Calculated properties

In₂SiS₃ [#2] / r²SCAN+rVV10 / volume of the unit cell: 301.0 Å³ / number of atoms in the cell: 12 / volume per atom: 25.08 Å³
titanium oxide Ti₃O₂ [#167] / r2SCAN / volume of the unit cell (hexagonal axes, Z = 6): 333.0 Å³